r²SCAN run on orthorhombic calcium thioaluminate (CaAl2S4) [Pnma, orthorhombic] finished: isochoric heat capacity (50 K) = 25.2 J/(mol K), isochoric heat capacity (100 K) = 74.9 J/(mol K), isochoric heat capacity (200 K) = 130.9 J/(mol K), isochoric heat capacity (298 K) = 151.9 J/(mol K), isochoric heat capacity (600 K) = 168.0 J/(mol K), isochoric heat capacity (1000 K) = 172.2 J/(mol K)
r²SCAN run on Li5NCl2 [R-3m] finished: isochoric heat capacity (50 K) = 23.2 J/(mol K), isochoric heat capacity (100 K) = 72.8 J/(mol K), isochoric heat capacity (200 K) = 134.4 J/(mol K), isochoric heat capacity (298 K) = 162.4 J/(mol K), isochoric heat capacity (600 K) = 188.8 J/(mol K), isochoric heat capacity (1000 K) = 195.2 J/(mol K)
r²SCAN run on tetragonal Fe1 Pt1 Sb2 Zr2 [I-42d, tetragonal] finished: isochoric heat capacity (50 K) = 38.4 J/(mol K), isochoric heat capacity (100 K) = 93.6 J/(mol K), isochoric heat capacity (200 K) = 131.4 J/(mol K), isochoric heat capacity (298 K) = 141.0 J/(mol K), isochoric heat capacity (600 K) = 147.6 J/(mol K), isochoric heat capacity (1000 K) = 148.8 J/(mol K)
r2SCAN+U+rVV10 run on MnBr2 [P-3m1] finished: isochoric heat capacity (50 K) = 32.7 J/(mol K), isochoric heat capacity (100 K) = 57.3 J/(mol K), isochoric heat capacity (200 K) = 69.6 J/(mol K), isochoric heat capacity (298 K) = 72.3 J/(mol K), isochoric heat capacity (600 K) = 74.1 J/(mol K), isochoric heat capacity (1000 K) = 74.7 J/(mol K); vs observed: heat capacity 75.3 J/(mol K) (C6, 298.15 K)
r2SCAN+rVV10 run on monoclinic C4H6MnN6O3 [P21/c, monoclinic] finished: isochoric heat capacity (50 K) = 66 J/(mol K), isochoric heat capacity (100 K) = 140 J/(mol K), isochoric heat capacity (200 K) = 226 J/(mol K), isochoric heat capacity (298 K) = 280 J/(mol K), isochoric heat capacity (600 K) = 360 J/(mol K), isochoric heat capacity (1000 K) = 412 J/(mol K)
r2SCAN+rVV10 run on MnIn2Se2S2 [C2] finished: isochoric heat capacity (50 K) = 60.2 J/(mol K), isochoric heat capacity (100 K) = 109.2 J/(mol K), isochoric heat capacity (200 K) = 150.5 J/(mol K), isochoric heat capacity (298 K) = 163.1 J/(mol K), isochoric heat capacity (600 K) = 171.5 J/(mol K), isochoric heat capacity (1000 K) = 173.6 J/(mol K)
r2SCAN+rVV10 run on orthorhombic Ba1 Br6 Th1 [Pmma, orthorhombic] finished: isochoric heat capacity (50 K) = 104.0 J/(mol K), isochoric heat capacity (100 K) = 164.0 J/(mol K), isochoric heat capacity (200 K) = 189.6 J/(mol K), isochoric heat capacity (298 K) = 195.2 J/(mol K), isochoric heat capacity (600 K) = 198.4 J/(mol K), isochoric heat capacity (1000 K) = 199.2 J/(mol K)
r²SCAN run on orthorhombic Se1 Zr2 [Pnnm, orthorhombic] finished: isochoric heat capacity (50 K) = 18.6 J/(mol K), isochoric heat capacity (100 K) = 47.4 J/(mol K), isochoric heat capacity (200 K) = 66.0 J/(mol K), isochoric heat capacity (298 K) = 70.8 J/(mol K), isochoric heat capacity (600 K) = 73.8 J/(mol K), isochoric heat capacity (1000 K) = 74.4 J/(mol K)
r²SCAN run on cubic ordered In0.75Ga0.25P [P-43m, cubic] finished: isochoric heat capacity (50 K) = 13.2 J/(mol K), isochoric heat capacity (100 K) = 25.6 J/(mol K), isochoric heat capacity (200 K) = 39.8 J/(mol K), isochoric heat capacity (298 K) = 44.8 J/(mol K), isochoric heat capacity (600 K) = 48.6 J/(mol K), isochoric heat capacity (1000 K) = 49.4 J/(mol K)
r²SCAN run on orthorhombic Ba2 Hf1 O1 S3 [Immm, orthorhombic] finished: isochoric heat capacity (50 K) = 54.6 J/(mol K), isochoric heat capacity (100 K) = 106.4 J/(mol K), isochoric heat capacity (200 K) = 147.7 J/(mol K), isochoric heat capacity (298 K) = 160.3 J/(mol K), isochoric heat capacity (600 K) = 170.8 J/(mol K), isochoric heat capacity (1000 K) = 172.9 J/(mol K)
r2SCAN+rVV10 run on triclinic Al1 Bi1 Br6 [P-1, triclinic] finished: isochoric heat capacity (50 K) = 106.4 J/(mol K), isochoric heat capacity (100 K) = 151.2 J/(mol K), isochoric heat capacity (200 K) = 180.0 J/(mol K), isochoric heat capacity (298 K) = 189.6 J/(mol K), isochoric heat capacity (600 K) = 196.8 J/(mol K), isochoric heat capacity (1000 K) = 198.4 J/(mol K)
r²SCAN run on δ-hafnium nitride (HfN) finished: isochoric heat capacity (50 K) = 9.4 J/(mol K), isochoric heat capacity (100 K) = 20.0 J/(mol K), isochoric heat capacity (200 K) = 32.6 J/(mol K), isochoric heat capacity (298 K) = 39.8 J/(mol K), isochoric heat capacity (600 K) = 47.0 J/(mol K), isochoric heat capacity (1000 K) = 48.8 J/(mol K); vs observed: heat capacity 40.4 J/(mol K)